Calculated properties

r²SCAN+U predicts that Sr2NpPuO6 [#14] has a Np atomic magnetic moment μ(Np) of 2.61 μB and a Pu atomic magnetic moment μ(Pu) of 3.59 μB.
r2SCAN predicts that a random mixed crystal of NbVCAs [#194] has an E_mix of 36.3 meV atom⁻¹, a ΔH_mix/[x(1 − x)] of 0.290 eV per shared site, a density of 7.29 g/cc and a deviation from Vegard's law, (V − V_Vegard)/V_Vegard of 0.9 %.
r²SCAN+SOC predicts that CB electrons in WSe2 [#186] (remark: The undoped crystal's own electrons and holes change the coefficient by 10 μV/K or more up to 10¹⁸ per cm³ at 900 K, and the second set's often at heavier doping and lower temperature too. Those values hang on the gap, and on giving electrons and holes the same relaxation time. r2SCAN usually makes a gap too narrow. HSE06 gives these bands a gap of 1.46 eV) has a S at carrier concentration 1e+18 cm⁻³ and T = 600 K of -674 uV/K, a S at carrier concentration 1e+19 cm⁻³ and T = 600 K of -476 uV/K, a S at carrier concentration 1e+20 cm⁻³ and T = 600 K of -284 uV/K and a S at carrier concentration 1e+21 cm⁻³ and T = 600 K of -129 uV/K.
r2SCAN gives Hg4Se3Te [#8] a ΔEf of -0.2 eV/atom.
r²SCAN+rVV10 predicts that Y3In3ZrSe8 [#166] has a principal EFG component Vzz at the Y site of 1.28 ×10²¹ V/m², an EFG asymmetry parameter η at the Y site of 0.83, a principal EFG component Vzz at the In site of -2.66 ×10²¹ V/m², an EFG asymmetry parameter η at the In site of 0.04, a magnitude of CQ(In) of 49.7 MHz and a max. NQR freq. (In) of 8.29 MHz.
mTASK predicts that Bi3SbP4S4 [#1] has a calculated energy band gap of 1.7 eV.
RS-DDH predicts that Cs2AgBr [#123] (on the lattice of Cs2AgI) has a calculated minimum vertical band gap of 2.490 eV.
r2SCAN predicts that BaZn(CO3)F2 [#176] (remark: without LO-TO splitting) has a maximum zone-center phonon frequency (no LO-TO splitting) of 1460 cm-1.
r²SCAN+U gives Cs4U3Si4O17 [#8] a CBM effective mass of 4.70 m0.
HSE06 predicts that Li2BeGeS4 [#82] has a calculated direct band gap of 4.20 eV and a calculated Eg (with SOC) of 3.88 eV.
N12 gives MgLaCo2P2 [P-3m1] a ΔEf of -0.9 eV/atom.
r2SCAN gives Ag2B2Te3Se [C2] a mean atomic volume of 23 Å³ per atom.
r2SCAN gives Mg2Ga2O3 [#12] a net magnetic moment μ of 0.0 Bohr magnetons per atom.
CAM-B3LYP predicts that KNa2TlBrCl3 [#6] (-1.5% biaxial strain in the (001) plane) has a lowest zone-centre optic mode frequency (negative when imaginary) of 47.74 cm-1.
r²SCAN+D4+SOC gives C14H9I [#62] a CBM effective mass of 2.11 m0.
r2SCAN predicts that Ag4InSb [F-43m] has an optical absorption per unit volume of a small spherical particle in water between 400 and 700 nm of 13 μm²/μm³ and an optical absorption per unit volume of a small spherical particle in water between 700 and 1350 nm of 4.4 μm²/μm³.
PBEsol gives Ti4Fe3Ir [#123] a net magnetic moment μ of 0.1 Bohr magnetons per atom.
r2SCAN predicts that Li6Hg3In [P21/m] has a bulk elastic modulus of 33 GPa.
r²SCAN with HSE06 band edges predicts that the O self-interstitial (O_i) in Ba3Ti2O7 [#42] (in the growth that favours it most) has an energy of defect formation with the Fermi level at the gap centre of 2.04 eV.
r2SCAN predicts that a Nb-on-Hf substitution (Nb_Hf) in O45.45Hf18.18Si18.18N18.18 glass (mean over sites) (remark: the same calculation in HSE06 failed its lab check in oxides; a learned potential made the glass) has a (0/+) thermodynamic transition level above the valence band edge of 2.30 eV and a (-/0) thermodynamic transition level above the valence band edge of 2.95 eV.
r²SCAN+U predicts that CsScPuBr6 [#149] has a principal EFG component Vzz at the Cs site of -4.60 ×10²¹ V/m², an EFG asymmetry parameter η at the Cs site of 0.06, a magnitude of CQ(Cs) of 0.381 MHz, a max. NQR freq. (Cs) of 0.082 MHz, a principal EFG component Vzz at the Sc site of 1.92 ×10²¹ V/m² and an EFG asymmetry parameter η at the Sc site of 0.57.
r²SCAN+rVV10 predicts that MgV2O6(001)/SrMg2Sb2(0001) has a work per unit area to separate the interface into two free surfaces of 1.25 J/m², a shortest distance across the interface of 1.99 Å and an interface dipole potential step ΔV of 0.26 eV.
r²SCAN+D4 gives GaGeSe [#156] a bulk elastic modulus of 36 GPa.
r²SCAN+D3(BJ) predicts that a neutral Te-on-Se antisite (site 7 of 7) in Ga7AlTeSe7 [P3m1] (48-atom cell, from the pure elements) has a ΔEf of 0.6 eV.